Calculated properties

Within r2SCAN meta-GGA, Mg3IrZn8 (space group R3m) is found to have a convex hull distance ΔE$_{hull}$ of 58 meV atom⁻¹, an E$_{coh}$ per atom of 2.19 eV per atom, a density of states at the Fermi level of 0.22 per eV per atom, a γ$_{band}$ of 6.2 mJ/(mol K²), a volumetric mass density of 7.30 g/cc and a SOC-corrected formation energy of -0.181 eV per atom. SrPdCuSb$_{2}$ (space group P4/nmm) was studied in r2SCAN meta-GGA, where its convex hull distance ΔE$_{hull}$ equals 10 meV atom⁻¹, its E$_{coh}$ per atom equals 3.65 eV per atom, its density of states at the Fermi level equals 0.34 per eV per atom, its γ$_{band}$ equals 4.05 mJ/(mol K²), its volumetric mass density equals 7.23 g/cc and its SOC-corrected formation energy equals -0.666 eV per atom. Within r2SCAN meta-GGA, SrCaNi2In4 (space group Amm2) is found to have a convex hull distance ΔE$_{hull}$ of 35 meV atom⁻¹, an E$_{coh}$ per atom of 3.27 eV per atom, a density of states at the Fermi level of 0.44 per eV per atom, a γ$_{band}$ of 8.32 mJ/(mol K²) and a volumetric mass density of 6.55 g/cc. Zr$_{2}$CoAg (space group P4/mmm) was studied in r2SCAN meta-GGA, where its convex hull distance ΔE$_{hull}$ equals 80 meV atom⁻¹, its E$_{coh}$ per atom equals 4.88 eV per atom, its density of states at the Fermi level equals 0.75 per eV per atom, its γ$_{band}$ equals 7.08 mJ/(mol K²) and its volumetric mass density equals 7.92 g/cc. Rh$_{5}$GaAl$_{4}$ (space group P4/mmm) was studied in r2SCAN meta-GGA, where its convex hull distance ΔE$_{hull}$ equals 0.0 meV atom⁻¹, its E$_{coh}$ per atom equals 5.52 eV per atom, its density of states at the Fermi level equals 0.21 per eV per atom, its γ$_{band}$ equals 5.0 mJ/(mol K²) and its volumetric mass density equals 8.67 g/cc. Sr$_{2}$MnAlO$_{6}$ (space group Fm$\bar{3}$m) was studied in r2SCAN+U, where its convex hull distance ΔE$_{hull}$ equals 43 meV atom⁻¹, its density of states at the Fermi level equals 0.24 per eV per atom, its γ$_{band}$ equals 5.6 mJ/(mol K²) and its volumetric mass density equals 5.34 g/cc. Within r2SCAN+rVV10, Li$_{4}$Ba$_{3}$Bi$_{4}$ (space group Immm) is found to have a convex hull distance ΔE$_{hull}$ of 0.0 meV atom⁻¹, an E$_{coh}$ per atom of 3.08 eV per atom, a density of states at the Fermi level of 0.14 per eV per atom, a γ$_{band}$ of 3.5 mJ/(mol K²), a volumetric mass density of 6.40 g/cc and a SOC-corrected formation energy of -0.942 eV per atom. Within r2SCAN meta-GGA, Nb$_{3}$VSe$_{6}$ (space group P6$_{3}$22) is found to have a convex hull distance ΔE$_{hull}$ of 0.0 meV atom⁻¹, an E$_{coh}$ per atom of 5.02 eV per atom, a density of states at the Fermi level of 0.07 per eV per atom, a γ$_{band}$ of 1.7 mJ/(mol K²) and a volumetric mass density of 6.56 g/cc. NaCdZnF$_{6}$ (space group P4$_{2}$nm) was studied in r2SCAN meta-GGA, where its convex hull distance ΔE$_{hull}$ equals 42 meV atom⁻¹, its E$_{coh}$ per atom equals 3.33 eV per atom, its density of states at the Fermi level equals 0.29 per eV per atom, its γ$_{band}$ equals 6.12 mJ/(mol K²) and its volumetric mass density equals 4.37 g/cc. Sc2MgNb (space group P4/mmm) was studied in r2SCAN meta-GGA, where its convex hull distance ΔE$_{hull}$ equals 78 meV atom⁻¹, its E$_{coh}$ per atom equals 3.99 eV per atom, its density of states at the Fermi level equals 1.08 per eV per atom, its γ$_{band}$ equals 10.20 mJ/(mol K²) and its volumetric mass density equals 3.91 g/cc. Hf$_{4}$ZnC$_{2}$S (space group P$\bar{6}$m2) was studied in r2SCAN meta-GGA, where its convex hull distance ΔE$_{hull}$ equals 51 meV atom⁻¹, its E$_{coh}$ per atom equals 6.69 eV per atom, its density of states at the Fermi level equals 0.39 per eV per atom, its γ$_{band}$ equals 7.28 mJ/(mol K²), its volumetric mass density equals 11.11 g/cc and its SOC-corrected formation energy equals -1.047 eV per atom. L12 Cu3Ag (space group Pm-3m) was studied in r2SCAN meta-GGA, where its convex hull distance ΔE$_{hull}$ equals 101 meV atom⁻¹, its E$_{coh}$ per atom equals 3.54 eV per atom, its density of states at the Fermi level equals 0.29 per eV per atom, its γ$_{band}$ equals 2.72 mJ/(mol K²) and its volumetric mass density equals 9.58 g/cc. Within r2SCAN meta-GGA, IrZn$_{2}$Al (space group I4/mmm) is found to have a convex hull distance ΔE$_{hull}$ of 75 meV atom⁻¹, an E$_{coh}$ per atom of 3.87 eV per atom, a density of states at the Fermi level of 0.22 per eV per atom, a γ$_{band}$ of 2.08 mJ/(mol K²), a volumetric mass density of 10.62 g/cc and a SOC-corrected formation energy of -0.436 eV per atom. Within r2SCAN meta-GGA, Y$_{6}$GaSn$_{2}$ (space group P$\bar{6}$2m) is found to have a convex hull distance ΔE$_{hull}$ of 0.0 meV atom⁻¹, an E$_{coh}$ per atom of 4.49 eV per atom, a density of states at the Fermi level of 0.41 per eV per atom, a γ$_{band}$ of 8.82 mJ/(mol K²), a volumetric mass density of 5.47 g/cc and a SOC-corrected formation energy of -0.708 eV per atom. CaCr3(BO3)4 (space group R32) was studied in r2SCAN+U, where its convex hull distance ΔE$_{hull}$ equals 40 meV atom⁻¹, its density of states at the Fermi level equals 0.26 per eV per atom, its γ$_{band}$ equals 12.0 mJ/(mol K²) and its volumetric mass density equals 3.73 g/cc. Within r2SCAN meta-GGA, Mn$_{5}$Fe$_{5}$C$_{4}$ (space group P1) is found to have a convex hull distance ΔE$_{hull}$ of 122 meV atom⁻¹, an E$_{coh}$ per atom of 4.91 eV per atom, a density of states at the Fermi level of 0.43 per eV per atom, a γ$_{band}$ of 14.1 mJ/(mol K²) and a volumetric mass density of 7.30 g/cc. Within r2SCAN+U+rVV10, FrFe$_{2}$Cl$_{8}$ (space group C2/m) is found to have a convex hull distance ΔE$_{hull}$ of 107 meV atom⁻¹, a density of states at the Fermi level of 0.15 per eV per atom, a γ$_{band}$ of 3.7 mJ/(mol K²), a volumetric mass density of 3.03 g/cc and a SOC-corrected formation energy of -1.115 eV per atom. LaTa$_{2}$N$_{4}$ (space group Cmcm) was studied in r2SCAN meta-GGA, where its convex hull distance ΔE$_{hull}$ equals 4 meV atom⁻¹, its E$_{coh}$ per atom equals 7.04 eV per atom, its density of states at the Fermi level equals 0.18 per eV per atom, its γ$_{band}$ equals 3.08 mJ/(mol K²), its volumetric mass density equals 10.62 g/cc and its SOC-corrected formation energy equals -1.466 eV per atom. La$_{2}$PtAu$_{3}$Zn$_{4}$ (space group P$\bar{4}$m2) was studied in r2SCAN meta-GGA, where its convex hull distance ΔE$_{hull}$ equals 43 meV atom⁻¹, its E$_{coh}$ per atom equals 3.63 eV per atom, its density of states at the Fermi level equals 0.57 per eV per atom, its γ$_{band}$ equals 13.4 mJ/(mol K²), its volumetric mass density equals 10.79 g/cc and its SOC-corrected formation energy equals -0.671 eV per atom. Ba$_{5}$SiAt$_{4}$ (space group I4/m) was studied in r2SCAN+rVV10, where its convex hull distance ΔE$_{hull}$ equals 0.0 meV atom⁻¹, its density of states at the Fermi level equals 0.52 per eV per atom, its γ$_{band}$ equals 12.2 mJ/(mol K²), its volumetric mass density equals 5.80 g/cc and its SOC-corrected formation energy equals -1.184 eV per atom. Within r2SCAN meta-GGA, FePd$_{2}$ (space group P$\bar{3}$m1) is found to have a convex hull distance ΔE$_{hull}$ of 51 meV atom⁻¹, an E$_{coh}$ per atom of 4.40 eV per atom, a density of states at the Fermi level of 0.64 per eV per atom, a γ$_{band}$ of 4.56 mJ/(mol K²) and a volumetric mass density of 10.47 g/cc. Within r2SCAN+rVV10, Sr$_{3}$Y$_{3}$MgTe$_{8}$ (space group R$\bar{3}$m) is found to have a convex hull distance ΔE$_{hull}$ of 50 meV atom⁻¹, an E$_{coh}$ per atom of 4.40 eV per atom, a density of states at the Fermi level of 0.24 per eV per atom, a γ$_{band}$ of 8.4 mJ/(mol K²), a volumetric mass density of 5.12 g/cc and a SOC-corrected formation energy of -1.679 eV per atom. Within r2SCAN+rVV10, CsNpS$_{3}$ (space group Pm$\bar{3}$m) is found to have a convex hull distance ΔE$_{hull}$ of 76 meV atom⁻¹, an E$_{coh}$ per atom of 4.52 eV per atom, a density of states at the Fermi level of 0.49 per eV per atom, a γ$_{band}$ of 5.75 mJ/(mol K²), a volumetric mass density of 5.47 g/cc and a SOC-corrected formation energy of -1.549 eV per atom. Within r2SCAN meta-GGA, WCr2Ni9 (space group P4/mmm) is found to have a convex hull distance ΔE$_{hull}$ of 40 meV atom⁻¹, an E$_{coh}$ per atom of 4.72 eV per atom, a density of states at the Fermi level of 0.82 per eV per atom, a γ$_{band}$ of 23.3 mJ/(mol K²), a volumetric mass density of 9.99 g/cc and a SOC-corrected formation energy of 0.015 eV per atom.